First-principles data

r²SCAN+U+rVV10 predicts that vivianite (Fe3(PO4)2·8H2O) has a bulk modulus of 50 GPa.
r2SCAN meta-GGA gives ZnCu3Pt4 [I4/mmm] a bulk modulus of 210 GPa.
r2SCAN meta-GGA gives ZrSrGeO5 [C2/c] a bulk modulus of 107 GPa.
DFT (PBEsol) gives AgBi3S6 [P-1] a bulk modulus of 50 GPa.
r2SCAN meta-GGA predicts that C7HN [Pnma] has a bulk modulus of 55 GPa.
r2SCAN meta-GGA gives InPd6Te2 [P-62m] a bulk modulus of 125 GPa.
r2SCAN meta-GGA predicts that AgPtBa6 [P-31c] has a bulk modulus of 13 GPa.
HISS gives PdLaGe2Si [I4mm] a bulk modulus of 108 GPa.
r2SCAN meta-GGA predicts that WZnO4 [P2/c] has a bulk modulus of 161 GPa. Experimentally, it has a bulk modulus of 145 GPa (wolframite).
r2SCAN meta-GGA predicts that Sr2Mg4InGa2AlN8 [P2/m] has a bulk modulus of 126 GPa.
r²SCAN+U predicts that V4O3F9 [P1] has a bulk modulus of 28 GPa.
r2SCAN meta-GGA predicts that WNbTi2C4 [P2/m] has a bulk modulus of 305 GPa.